[r2SCAN+D4] Bi₄Ge₂Te₅ [R3̄m]: volume of the unit cell (hexagonal axes, Z = 3) = 1058 Å³, volume per atom = 32.06 Å³
[DFT-PBEsol] FeIr3 [P63/mmc] (remark: not the ground state): volume of the unit cell = 107.3 Å³, number of formula units Z = 2, volume per atom = 13.41 Å³
[DFT-r2SCAN] CsCo3O6 [C2/m]: volume of the unit cell (20 atoms) = 285.1 Å³, volume per atom = 14.25 Å³
[DFT-PBEsol] FeMn₂Ni₄Pt [Pmm2]: volume of the unit cell = 91.59 Å³, number of atoms in the cell = 8
[DFT-r2SCAN] BaGaN₂Ti₅ [P1̄]: volume of the unit cell (Z = 8) = 1307 Å³, volume per atom = 18.15 Å³
[PET-OMat-S+D3(BJ) (machine-learned potential)] Mo₄SSe₄Te₃ [P3m1]: volume of the unit cell (12 atoms) = 252.1 Å³
[DFT-r2SCAN] AlIrLiNb [P4̄3m]: volume of the unit cell (16 atoms) = 229.4 Å³
[PET-MAD-S 1.6+D3(BJ) (machine-learned potential)] N [P4₂/mnm]: volume of the unit cell = 86.36 Å³, number of atoms in the cell = 4
[PET-MAD-S 1.6 (machine-learned potential)] GaInSb₂ [Pmm2]: volume of the unit cell = 102.8 Å³, number of atoms in the cell = 4
[DFT-PBEsol] Cu3AuSn2 [P-3m1]: volume of the unit cell (Z = 1) = 97.19 Å³
[DFT-r2SCAN] AgNaS [C2/m]: volume of the unit cell = 837.0 Å³, number of formula units Z = 12
[DFT-PBE] HfSiO4 [Cmmm]: volume of the unit cell = 123.4 Å³, number of atoms in the cell = 12